Compound	Symmetry	System	Method	Volume [Å³ per atom]
Sr2NH (strontium nitride hydride)	R-3m	-1.2% [11-20] uniaxial strain	PBE+D4	19.4